Simulation summary

* Ga1 In3 Sb4 in I4̄2m, #121: DFT-PBEsol cell volume (16 atoms) 528.5 Å³
* Ba1 Ca2 F6 in Immm, #71: r2SCAN+rVV10 cell volume (Z = 2) 274.5 Å³, volume per atom 15.25 Å³
* Co1 Ge1 Ni1 Si1 in Pmm2, #25: DFT-PBE (remark: doubtful: it relaxed to a cell whose proportions differ from the given one's by over 8%) cell volume 49.50 Å³, number of atoms in the cell 4
* w-BN in P63mc: DFT-r2SCAN cell volume 23.60 Å³, number of atoms in the cell 4, volume per atom 5.900 Å³
* Al1 N8 Sc1 Y6 in P2/m, #10: MACE-MPA-0 (machine-learned potential) cell volume 217.8 Å³, number of atoms in the cell 16
* Ca1 Pb1 Te2 in R3̄m, #166: MS1 cell volume (hexagonal axes) 409.0 Å³, number of atoms in the cell 12
* BiCd2O2(AsO4) in Cmc21: DFT-r2SCAN cell volume 566.0 Å³, number of atoms in the cell 40
* Ra1 S1 Sr1 Te1 in R3m, #160: DFT-r2SCAN cell volume (hexagonal axes, 12 atoms) 442.5 Å³, volume per atom 36.87 Å³
* NiAs-type AlAs in P63/mmc: AM05 cell volume 72.19 Å³, number of formula units Z 2, volume per atom 18.05 Å³
* KCdCl2Br in P4/mmm: DFT (LDA) cell volume (Z = 1) 140.7 Å³
* Ga3 Nb4 in P6/mmm, #191: DFT-r2SCAN cell volume (Z = 1) 114.8 Å³, volume per atom 16.39 Å³
* C1 Mg1 N2 in R3̄m, #166: PET-OMat-S (machine-learned potential) cell volume (hexagonal axes, 12 atoms) 134.4 Å³
* Co1 Mg2 Sc2 in I4/mmm, #139: SOGGA11 cell volume (10 atoms) 216.0 Å³
* Pb3ZnSTe3 in R3m: PET-MAD-S 1.6 (machine-learned potential) (remark: doubtful: this method may have relaxed the cell to another structure than the given one) cell volume (hexagonal axes, 24 atoms) 737.0 Å³
* YO in Fddd: DFT-r2SCAN cell volume (32 atoms) 648.0 Å³, volume per atom 20.25 Å³
* Mg5 Pb1 Se6 in C2/m, #12: DFT (LDA) cell volume 514.9 Å³, number of formula units Z 2, volume per atom 21.45 Å³
* CuAl2-type Ta₂Ni: DFT-r2SCAN cell volume 185.8 Å³, number of formula units Z 4, volume per atom 15.49 Å³
* Co1 Ni9 Y2 in Immm, #71: DFT-r2SCAN cell volume (24 atoms) 319.4 Å³
* O8 Sr1 Ti1 V2 in P3̄m1, #164: PET-MAD-S 1.6 (machine-learned potential) cell volume (12 atoms) 175.4 Å³
* O8 Sn3 Zr1 in P2, #3: DFT-PBE cell volume 149.8 Å³, number of atoms in the cell 12
* La2 Lu1 Mg3 N3 O3 in C2/m, #12: SevenNet-0 (machine-learned potential) cell volume (Z = 2) 343.4 Å³
* Hg2Pt2Ga in P4/mbm: PET-OMat-S (machine-learned potential) cell volume (Z = 2) 191.4 Å³
* BaMg6Li2Au2 in Amm2: PET-OMAD-S (machine-learned potential) cell volume 501.6 Å³, number of formula units Z 2
* Ba1 Cu1 In5 Pt1 in Imm2, #44: DFT-r2SCAN cell volume 385.1 Å³, number of atoms in the cell 16